melt-quenched amorphous 51ZrO2·35SiO2·14HfO2
functional: r2SCAN+rVV10
remark: a learned potential made the glass
mass per unit volume: 4.890 g/cm3
Young's modulus of elasticity: 106 GPa
mean coordination of the cations: 5.51
average bond length: 1.999 angstrom
per-atom formation energy: -3.39 eV/atom

PdZnAl3 (space group Cmce)
functional: r2SCAN
crystal density: 5.27 g/cm3

melt-quenched amorphous 66.3SnO2·30.1MgO·3.6Ga2O3
functional: r2SCAN+rVV10
remark: a learned potential made the glass
volumetric mass density: 5.79 g/cm3

Mg2Ga2Ti2O9 (space group P-3c1), no spin
functional: r2SCAN+U
crystal density: 4.70 g/cm3

SnCdSeTe (space group Pmc2_1)
functional: rVV10
crystal density: 6.103 g/cm3
mean distance to the closest neighbouring atom: 2.888 angstrom
lattice parameter along the a axis: 4.455 angstrom
b-axis length: 4.484 angstrom
unit cell dimension c: 11.93 angstrom
mean distance d_avg of the 3 nearest atoms from the Cd site: 2.868 angstrom

Ag3Cu (space group I4/mmm)
functional: r2SCAN
crystal density: 10.11 g/cm3
mean distance to the closest neighbouring atom: 2.821 angstrom
lattice parameter along the a axis: 3.989 angstrom
unit cell dimension c: 7.989 angstrom
mean distance d_avg of the 12 nearest atoms from the Ag site: 2.822 angstrom

Li3Sc5Ga3H5 (space group Imm2)
functional: r2SCAN
crystal density: 3.39 g/cm3
energy relative to the most stable decomposition products: 52 meV/atom
cohesive energy of the solid: 3.37 eV/atom
density of states at the Fermi energy: 0.30 per eV per atom

TiRh3Al2 (space group P4/mmm)
functional: r2SCAN
remark: elastically unstable
crystal density: 8.22 g/cm3

melt-quenched amorphous Ge43Si20Se37
functional: r2SCAN+rVV10
remark: a learned potential made the glass
mass per unit volume: 4.283 g/cm3
Young's modulus of elasticity: 44.631 GPa
mean number of nearest neighbours: 3.263
average bond length: 2.416 angstrom
per-atom formation energy: -0.071 eV/atom

Mn3FeCo2Ni2 (space group C222)
functional: PBEsol
remark: doubtful
crystal density: 8.880 g/cm3
mean distance to the closest neighbouring atom: 2.447 angstrom
lattice parameter along the a axis: 4.906 angstrom
b-axis length: 7.083 angstrom
unit cell dimension c: 4.906 angstrom
average distance from Mn to its 12 nearest neighbors: 2.471 angstrom

NaVSe2 (space group R-3m)
functional: r2SCAN
crystal density: 4.60 g/cm3
measured: density = 4.63 g/cm³ (type II, NaCrS2 type, 300 K, X-ray density, X-ray diffraction)

melt-quenched amorphous Y0.38Al0.34Hf0.28O0.753N0.591
functional: r2SCAN+rVV10
remark: a learned potential made the glass
volumetric mass density: 6.08 g/cm3

Ti2Al3InN6 (space group P1)
functional: PBEsol
crystal density: 4.429 g/cm3
mean distance to the closest neighbouring atom: 1.919 angstrom
lattice parameter along the a axis: 5.510 angstrom
b-axis length: 5.524 angstrom
unit cell dimension c: 5.556 angstrom
mean distance d_avg of the 4 nearest atoms from the Ti site: 1.988 angstrom

Ag2InGaO4 (space group P2/c), 2 + 2 superlattice
functional: HSE06
crystal density: 7.192 g/cm3
mean distance to the closest neighbouring atom: 2.053 angstrom
lattice parameter along the a axis: 6.502 angstrom
b-axis length: 6.324 angstrom
unit cell dimension c: 5.430 angstrom
β (conventional cell): 106.2 °

Ba3CaAlO4(AsO4) (space group Pc)
functional: r2SCAN
crystal density: 5.10 g/cm3
energy relative to the most stable decomposition products: 41 meV/atom
cohesive energy of the solid: 5.50 eV/atom

Cu2Mg2O3 (space group P4/mmm)
functional: r2SCAN
crystal density: 5.02 g/cm3
energy relative to the most stable decomposition products: 264 meV/atom
cohesive energy of the solid: 4.47 eV/atom
density of states at the Fermi energy: 0.16 per eV per atom